{"compound": "HfTaP2", "space_group": "P63/mmc", "method": "r²SCAN", "net moment [μB/formula unit]": 0.00}
{"compound": "tetragonal CuNpSbO", "space_group": "P4/nmm", "method": "HSE06", "remark": "another spin order may be lower", "magnetic moment [μB per formula unit]": 3.51}
{"compound": "tetragonal ThSiTe", "space_group": "I4/mmm", "method": "r²SCAN+rVV10", "magnetic moment [μB per formula unit]": 0.00}
{"compound": "trigonal NiMnSb₂", "space_group": "P3̄m1", "method": "r²SCAN", "remark": "not the ground state", "net magnetic moment [μB per formula unit]": 4.15}